DFT results

glassy Zr0.54Hf0.38Ba0.08O1.28N0.427 was studied in r²SCAN+rVV10 (remark: a learned potential made the glass), where its density d equals 7.06 g/cm³.
glassy (ZrO2)0.627(Ta2O5)0.19(Al2O3)0.118(SiO2)0.065 was studied in r²SCAN+rVV10 (remark: a learned potential made the glass), where its density d equals 5.80 g/cm³.
CoPdTiO6 (space group P2/c) was studied in r²SCAN+U, where its ρ_calc equals 5.54 g/cm³.
TaMn3Ni12 (space group Im-3m, #229) was studied in r²SCAN, where its ρ_calc equals 9.55 g/cm³, its energy relative to the most stable decomposition products equals 12 meV per atom, its cohesive energy per atom equals 4.82 eV per atom and its electronic DOS g(E_F) equals 0.65 per eV per atom.
AgAu4PdSn2 (space group Pm, #6) (Pm-type order, 67% pairs of dissimilar atoms) was studied in r²SCAN, where its ρ_calc equals 13.69 g/cm³, its average nearest-neighbor distance equals 2.792 angstrom, its cell length a equals 6.893 angstrom, its length of lattice vector b equals 6.765 angstrom, its lattice parameter c equals 10.22 angstrom and its lattice parameter β (conventional cell) equals 108.9 degrees.
Within r²SCAN+rVV10, amorphous Ge41As21Te22Se16 (remark: a learned potential made the glass) is found to have a density d of 5.13 g/cm³.
Zr2AuZn3 (space group R-3m, #166) was studied in r²SCAN, where its ρ_calc equals 9.298 g/cm³, its average nearest-neighbor distance equals 2.772 angstrom, its cell length a equals 5.232 angstrom, its lattice parameter c equals 13.01 angstrom and its average nearest-neighbor distance at the 6-coordinate Zn site equals 2.625 angstrom.
LaTaO4 (lanthanum orthotantalate) (space group Cmc21, #36) was studied in r²SCAN, where its ρ_calc equals 7.76 g/cm³, its energy relative to the most stable decomposition products equals -49 meV per atom and its cohesive energy per atom equals 7.39 eV per atom.
Within r²SCAN+U, CsCuZnF6 (space group Cm, #8) is found to have a ρ_calc of 4.62 g/cm³ and an energy relative to the most stable decomposition products of 7 meV per atom.
MnIrBr6 (space group R-3, #148) was studied in r²SCAN, where its ρ_calc equals 5.87 g/cm³, its energy relative to the most stable decomposition products equals 106 meV per atom, its cohesive energy per atom equals 2.87 eV per atom and its electronic DOS g(E_F) equals 0.56 per eV per atom.
Within r²SCAN, GeS2 (germanium disulphide) (space group Ibam, #72) is found to have a ρ_calc of 2.67 g/cm³, an energy relative to the most stable decomposition products of 29 meV per atom and a cohesive energy per atom of 3.64 eV per atom. When GeS2 (phase not stated) is measured, the density is 2.94 g/cm³ (287 K) and the cohesive energy is 3.63 eV per atom (heats of formation).
Within r²SCAN+U, a random solid solution of Ni0.875Zn0.125TiO3 (space group R-3, #148) is found to have a ρ_calc of 5.09 g/cm³ and a volume expansion relative to Vegard's rule of 0.0 %.
Within r²SCAN+rVV10, glassy 55.4SiO2·44.6CaO (remark: a learned potential made the glass) is found to have a density d of 2.77 g/cm³.
Sr2SnSe3 (space group P-3m1, #164) was studied in r²SCAN, where its ρ_calc equals 4.90 g/cm³, its energy relative to the most stable decomposition products equals 48 meV per atom and its cohesive energy per atom equals 4.09 eV per atom.
Sr2Ni3RhAs4 (space group P-4m2, #115) was studied in r²SCAN, where its ρ_calc equals 7.13 g/cm³.
Pt9ZnAl17 (space group I-4m2, #119) was studied in r²SCAN, where its ρ_calc equals 8.18 g/cm³, its energy relative to the most stable decomposition products equals 18 meV per atom, its cohesive energy per atom equals 5.14 eV per atom and its electronic DOS g(E_F) equals 0.41 per eV per atom.
Within optB86b-vdW, β-indium sesquiselenide (space group R-3m, #166) is found to have a ρ_calc of 6.10 g/cm³ and an energy relative to the most stable decomposition products of -15 meV per atom. Experiment gives In2Se3 (hexagonal) a density of 5.8 g/cm³ (298 K).
Within r²SCAN, La6IrIn2 (space group P-62m) is found to have a ρ_calc of 7.21 g/cm³.
Within r²SCAN, non-crystalline W59Mo33Ta8 (at.%) (remark: a learned potential made the glass; some cells are partly ordered) is found to have a density d of 15.5 g/cm³.
K5Te (space group Pmmn, #59) was studied in r²SCAN, where its ρ_calc equals 1.41 g/cm³, its energy relative to the most stable decomposition products equals 98 meV per atom, its cohesive energy per atom equals 1.60 eV per atom and its electronic DOS g(E_F) equals 0.47 per eV per atom.
Within r²SCAN, Cd4GeSe6 (space group Cc, #9) is found to have a ρ_calc of 5.54 g/cm³, an energy relative to the most stable decomposition products of 8 meV per atom and a cohesive energy per atom of 2.75 eV per atom. In experiments on it, the density is 5.75 g/cm³ (monoclinic, calculated from X-ray cell).
CaMg2VO4 (space group Cmmm, #65) was studied in HSE06 (remark: not the ground state), where its ρ_calc equals 3.966 g/cm³, its average nearest-neighbor distance equals 2.171 angstrom, its cell length a equals 6.173 angstrom, its length of lattice vector b equals 8.806 angstrom, its lattice parameter c equals 3.137 angstrom and its average distance from Mg to its 6 nearest neighbors equals 2.202 angstrom.
Within r²SCAN+rVV10, ZnSnF4 (space group P-1) is found to have a ρ_calc of 5.47 g/cm³, an energy relative to the most stable decomposition products of 13 meV per atom and a cohesive energy per atom of 3.97 eV per atom.
KV(HPO3)2 (space group Cmc21, #36) was studied in r²SCAN+U, where its ρ_calc equals 2.75 g/cm³ and its energy relative to the most stable decomposition products equals -11 meV per atom.
Ca2AlSi (space group Amm2) was studied in r²SCAN, where its ρ_calc equals 2.158 g/cm³, its average nearest-neighbor distance equals 2.853 angstrom, its cell length a equals 4.130 angstrom, its length of lattice vector b equals 4.501 angstrom, its lattice parameter c equals 11.20 angstrom and its average nearest-neighbor distance at the 2-coordinate Al site equals 2.536 angstrom.
Ti3Ge (space group I-4, #82) was studied in r²SCAN, where its ρ_calc equals 5.36 g/cm³, its energy relative to the most stable decomposition products equals 15 meV per atom, its cohesive energy per atom equals 4.96 eV per atom and its electronic DOS g(E_F) equals 0.82 per eV per atom.
Pd2ZrGa (space group Fm-3m, #225) was studied in r²SCAN, where its ρ_calc equals 9.42 g/cm³.
SrIn2WTe6 (space group P1, #1) was studied in r²SCAN, where its ρ_calc equals 5.99 g/cm³, its energy relative to the most stable decomposition products equals 65 meV per atom, its cohesive energy per atom equals 3.43 eV per atom and its electronic DOS g(E_F) equals 0.13 per eV per atom.
Within r²SCAN, MgNi2Pd9Te2 (space group P4mm, #99) is found to have a ρ_calc of 10.06 g/cm³, an energy relative to the most stable decomposition products of 71 meV per atom and a cohesive energy per atom of 3.99 eV per atom.
MnScHf3N5 (space group P3m1, #156) was studied in r²SCAN, where its ρ_calc equals 9.93 g/cm³, its energy relative to the most stable decomposition products equals 27 meV per atom, its cohesive energy per atom equals 6.77 eV per atom and its electronic DOS g(E_F) equals 0.21 per eV per atom.
Within r²SCAN, Sn3Ge5 (space group I-42m, #121) is found to have a ρ_calc of 5.49 g/cm³, an energy relative to the most stable decomposition products of 36 meV per atom, a cohesive energy per atom of 3.61 eV per atom and an electronic DOS g(E_F) of 0.01 per eV per atom.
Bi2Si2O7 (space group Aea2, #41) was studied in r²SCAN, where its ρ_calc equals 6.12 g/cm³, its energy relative to the most stable decomposition products equals 47 meV per atom and its cohesive energy per atom equals 5.32 eV per atom.